compound, space group, theory, result
V3SnN, Cmcm, r2SCAN meta-GGA, "electrons per atom (filled shells, V 3d) 3.8; band centre from the Fermi level (filled shells, V 3d) -2.10 eV; electrons per atom (filled shells, Sn 5s) 1.4; band centre from the Fermi level (filled shells, Sn 5s) -8.40 eV; electrons per atom (filled shells, Sn 5p) 3.1; band centre from the Fermi level (filled shells, Sn 5p) -3.44 eV"
V3WS6, P6_322, r2SCAN meta-GGA, "electrons per atom (filled shells, W 5d) 5.0; band centre from the valence band top (filled shells, W 5d) -3.31 eV; electrons per atom (filled shells, V 3d) 3.9; band centre from the valence band top (filled shells, V 3d) -2.69 eV; electrons per atom (filled shells, S 3p) 4.5; band centre from the valence band top (filled shells, S 3p) -4.67 eV"
SrRh2Ir, R-3m, r2SCAN meta-GGA, "electrons per atom (filled shells, Rh 4d) 8.3; band centre from the Fermi level (filled shells, Rh 4d) -2.37 eV; electrons per atom (filled shells, Ir 5d) 8.0; band centre from the Fermi level (filled shells, Ir 5d) -2.59 eV"
MgZn2-type ThMn2, -, r2SCAN meta-GGA, "electrons per atom (filled shells, Th 6d) 3.4; band centre from the Fermi level (filled shells, Th 6d) -1.98 eV; electrons per atom (filled shells, Th 5f) 0.5; band centre from the Fermi level (filled shells, Th 5f) -1.22 eV; electrons per atom (filled shells, Mn 3d) 5.5; band centre from the Fermi level (filled shells, Mn 3d) -3.16 eV"
Rb2SrP4O12, I-4, r2SCAN meta-GGA, "electrons per atom (filled shells, Rb 4p) 6.0; band centre from the valence band top (filled shells, Rb 4p) -7.70 eV; electrons per atom (filled shells, P 3p) 1.2; band centre from the valence band top (filled shells, P 3p) -4.98 eV; electrons per atom (filled shells, O 2p) 5.0; band centre from the valence band top (filled shells, O 2p) -2.19 eV"
Sn4Se3S2, C2/m, r2SCAN+rVV10, "electrons per atom (filled shells, Sn 5s) 1.7; band centre from the Fermi level (filled shells, Sn 5s) -6.20 eV; electrons per atom (filled shells, Sn 5p) 1.8; electrons per atom (filled shells, Se 4p) 4.5; band centre from the Fermi level (filled shells, Se 4p) -3.27 eV; electrons per atom (filled shells, S 3p) 4.6"
Ba3SrAs2N, Immm, r2SCAN+rVV10, "electrons per atom (filled shells, N 2p) 4.5; band centre from the Fermi level (filled shells, N 2p) -1.44 eV"
C7H9NO2S, P1, r2SCAN+rVV10, "electrons per atom (filled shells, C 2p) 2.9; band centre from the valence band top (filled shells, C 2p) -3.94 eV; electrons per atom (filled shells, H 1s) 0.6; band centre from the valence band top (filled shells, H 1s) -5.15 eV; electrons per atom (filled shells, O 2p) 4.8; band centre from the valence band top (filled shells, O 2p) -3.00 eV"
Ca5LaIn6, Cmmm, r2SCAN meta-GGA, "electrons per atom (filled shells, In 5p) 2.6; band centre from the Fermi level (filled shells, In 5p) -1.58 eV"
BaSrPd2Tl4, Amm2, r2SCAN meta-GGA, "electrons per atom (filled shells, Ba 5p) 5.9; band centre from the Fermi level (filled shells, Ba 5p) -14.08 eV; electrons per atom (filled shells, Pd 4d) 9.4; band centre from the Fermi level (filled shells, Pd 4d) -2.82 eV; electrons per atom (filled shells, Tl 6s) 1.5; band centre from the Fermi level (filled shells, Tl 6s) -6.52 eV"
V5Cr4Ga, P4/mmm, r2SCAN meta-GGA, "electrons per atom (filled shells, V 3d) 3.9; band centre from the Fermi level (filled shells, V 3d) -1.66 eV; electrons per atom (filled shells, Cr 3d) 5.2; band centre from the Fermi level (filled shells, Cr 3d) -1.66 eV; electrons per atom (filled shells, Ga 4s) 1.1; band centre from the Fermi level (filled shells, Ga 4s) -7.23 eV"
Cu6AsSe2, C2/c, r2SCAN meta-GGA, "electrons per atom (filled shells, Cu 3d) 9.7; band centre from the Fermi level (filled shells, Cu 3d) -2.76 eV; electrons per atom (filled shells, As 4s) 1.7; band centre from the Fermi level (filled shells, As 4s) -11.82 eV; electrons per atom (filled shells, As 4p) 4.2; band centre from the Fermi level (filled shells, As 4p) -4.02 eV"
Na2Sn3Te6, C2/m, r2SCAN+rVV10, "electrons per atom (filled shells, Sn 5s) 1.6; band centre from the Fermi level (filled shells, Sn 5s) -7.10 eV; electrons per atom (filled shells, Sn 5p) 2.1; electrons per atom (filled shells, Te 5s) 1.8; band centre from the Fermi level (filled shells, Te 5s) -11.07 eV; electrons per atom (filled shells, Te 5p) 4.5"
europium chlorapatite (Eu5(PO4)3Cl), -, r2SCAN meta-GGA, "electrons per atom (filled shells, O 2p) 4.9; band centre from the valence band top (filled shells, O 2p) -7.05 eV; electrons per atom (filled shells, Cl 3p) 5.4; band centre from the valence band top (filled shells, Cl 3p) -6.62 eV"
TlGaTe2, I4/mcm, r2SCAN+rVV10, "electrons per atom (filled shells, Te 5s) 1.7; band centre from the valence band top (filled shells, Te 5s) -10.73 eV; electrons per atom (filled shells, Te 5p) 4.3; band centre from the valence band top (filled shells, Te 5p) -2.24 eV"
CoTiS2, Pnma, r2SCAN meta-GGA, "electrons per atom (filled shells, Co 3d) 7.8; band centre from the Fermi level (filled shells, Co 3d) -2.12 eV; electrons per atom (filled shells, Ti 3d) 2.8; band centre from the Fermi level (filled shells, Ti 3d) -2.60 eV; electrons per atom (filled shells, S 3p) 4.6; band centre from the Fermi level (filled shells, S 3p) -4.47 eV"
Ca2Cu3AgSb4, P-4m2, r2SCAN meta-GGA, "electrons per atom (filled shells, Cu 3d) 9.8; band centre from the Fermi level (filled shells, Cu 3d) -3.25 eV; electrons per atom (filled shells, Ag 4d) 9.8; band centre from the Fermi level (filled shells, Ag 4d) -5.26 eV; electrons per atom (filled shells, Sb 5s) 1.8; band centre from the Fermi level (filled shells, Sb 5s) -9.67 eV"
Y2CuSn, P2_1/m, r2SCAN meta-GGA, "electrons per atom (filled shells, Sn 5p) 3.4; band centre from the Fermi level (filled shells, Sn 5p) -2.25 eV"
NaTlCuI3, P2_1/m, r2SCAN+rVV10, "electrons per atom (filled shells, Tl 6s) 2.0; band centre from the valence band top (filled shells, Tl 6s) -4.57 eV; electrons per atom (filled shells, Tl 6p) 1.0; electrons per atom (filled shells, Cu 3d) 9.9; band centre from the valence band top (filled shells, Cu 3d) -1.36 eV; electrons per atom (filled shells, I 5p) 5.4"
La3Zn4Si4, Immm, r2SCAN meta-GGA, "electrons per atom (filled shells, Si 3p) 3.4; band centre from the Fermi level (filled shells, Si 3p) -2.95 eV"
Ba6AuN3, P2_1/m, r2SCAN+rVV10, "electrons per atom (filled shells, Ba 5p) 5.9; band centre from the Fermi level (filled shells, Ba 5p) -13.78 eV; electrons per atom (filled shells, Au 5d) 9.9; band centre from the Fermi level (filled shells, Au 5d) -4.86 eV; electrons per atom (filled shells, N 2p) 4.7; band centre from the Fermi level (filled shells, N 2p) -1.89 eV"
Ni5Cr(PO4)6, R3, r2SCAN+U, "electrons per atom (filled shells, Ni 3d) 8.1; band centre from the valence band top (filled shells, Ni 3d) -2.70 eV; electrons per atom (filled shells, Cr 3d) 3.9; band centre from the valence band top (filled shells, Cr 3d) -3.63 eV; electrons per atom (filled shells, P 3p) 1.0; band centre from the valence band top (filled shells, P 3p) -5.27 eV"
La6AsP3S2, C2/m, r2SCAN+rVV10, "electrons per atom (filled shells, La 5d) 1.9; electrons per atom (filled shells, La 4f) 0.2; band centre from the Fermi level (filled shells, La 4f) -2.30 eV; electrons per atom (filled shells, As 4s) 1.5; band centre from the Fermi level (filled shells, As 4s) -10.29 eV; electrons per atom (filled shells, As 4p) 3.8"
HoVB4, Pbam, r2SCAN meta-GGA, "electrons per atom (filled shells, Ho 5d) 2.1; band centre from the Fermi level (filled shells, Ho 5d) -3.67 eV; electrons per atom (filled shells, V 3d) 3.8; band centre from the Fermi level (filled shells, V 3d) -2.24 eV; electrons per atom (filled shells, B 2p) 2.5; band centre from the Fermi level (filled shells, B 2p) -4.13 eV"
K4MnCl6, Im-3m, r2SCAN+U+rVV10, "electrons per atom (filled shells, K 3p) 6.0; band centre from the valence band top (filled shells, K 3p) -12.45 eV; electrons per atom (filled shells, Mn 3d) 5.2; band centre from the valence band top (filled shells, Mn 3d) -2.76 eV; electrons per atom (filled shells, Cl 3p) 5.7; band centre from the valence band top (filled shells, Cl 3p) -2.05 eV"
ZnZr6N4, Cmcm, r2SCAN meta-GGA, "electrons per atom (filled shells, Zn 3d) 9.9; band centre from the Fermi level (filled shells, Zn 3d) -7.52 eV; electrons per atom (filled shells, Zr 4d) 2.8; band centre from the Fermi level (filled shells, Zr 4d) -3.08 eV; electrons per atom (filled shells, N 2p) 4.1; band centre from the Fermi level (filled shells, N 2p) -5.21 eV"
C2H7NO3S, P21/c, r2SCAN+rVV10, "electrons per atom (filled shells, N 2p) 4.0; band centre from the valence band top (filled shells, N 2p) -6.70 eV; electrons per atom (filled shells, S 3p) 1.5; band centre from the valence band top (filled shells, S 3p) -5.79 eV"
ZnIn5Se8, F-43m, r2SCAN+rVV10, "electrons per atom (filled shells, Zn 3d) 10; band centre from the Fermi level (filled shells, Zn 3d) -8.23 eV; electrons per atom (filled shells, In 5s) 1.1; band centre from the Fermi level (filled shells, In 5s) -7.06 eV; electrons per atom (filled shells, In 5p) 1.6; electrons per atom (filled shells, Se 4p) 4.6"
Sc2Zn2In, P4/mbm, r2SCAN meta-GGA, "electrons per atom (filled shells, Sc 3d) 2.0; band centre from the Fermi level (filled shells, Sc 3d) -1.54 eV; electrons per atom (filled shells, Zn 3d) 9.9; band centre from the Fermi level (filled shells, Zn 3d) -7.57 eV; electrons per atom (filled shells, In 5s) 1.3; band centre from the Fermi level (filled shells, In 5s) -6.10 eV"
CuPdRh2O6, Cmmm, r2SCAN+U, "electrons per atom (filled shells, Cu 3d) 9.3; band centre from the Fermi level (filled shells, Cu 3d) -3.79 eV; electrons per atom (filled shells, Pd 4d) 8.3; band centre from the Fermi level (filled shells, Pd 4d) -3.07 eV; electrons per atom (filled shells, Rh 4d) 7.0; band centre from the Fermi level (filled shells, Rh 4d) -3.09 eV"
Nb4ZnInC2, P-6m2, r2SCAN meta-GGA, "electrons per atom (filled shells, In 5p) 2.2; band centre from the Fermi level (filled shells, In 5p) -3.38 eV; electrons per atom (filled shells, C 2p) 3.1; band centre from the Fermi level (filled shells, C 2p) -4.71 eV"
Ba2HfZrN4, P4mm, r2SCAN meta-GGA, "electrons per atom (filled shells, Ba 5p) 5.9; band centre from the valence band top (filled shells, Ba 5p) -12.24 eV; electrons per atom (filled shells, Hf 5d) 2.2; band centre from the valence band top (filled shells, Hf 5d) -2.68 eV; electrons per atom (filled shells, Zr 4d) 2.3; band centre from the valence band top (filled shells, Zr 4d) -2.66 eV"